Ba2Mn2As2N in No. 12 | r²SCAN | volume of the unit cell (Z = 2): 290.6 Å³
Ba2Be4Al2O9 in No. 143 | r²SCAN | volume of the unit cell: 186.5 Å³ | number of formula units Z: 1
CrNiF6 in R-3 | HSE | volume of the unit cell (hexagonal axes, 24 atoms): 293.7 Å³
LaCuAl3 in No. 107 | SOGGA | volume of the unit cell: 190.6 Å³ | number of formula units Z: 2 | volume per atom: 19.06 Å³
W2Cl7 in No. 131 | r2SCAN+U+rVV10 | volume of the unit cell: 490.3 Å³ | number of atoms in the cell: 18 | volume per atom: 27.24 Å³
Ba4HfSnZr2O12 in No. 123 | MACE-MPA-0 (machine-learned potential) | volume of the unit cell (20 atoms): 301.8 Å³
Ge2Sb2S5 in Cm | GGA-PBEsol | volume of the unit cell: 402.3 Å³ | number of formula units Z: 2
MgSnV2O8 in No. 38 | PET-OMat-S (machine-learned potential) | volume of the unit cell (24 atoms): 302.9 Å³